According to r2SCAN, MgPdTe (F-43m) has a net magnetic moment μ of 0.00 μB/atom.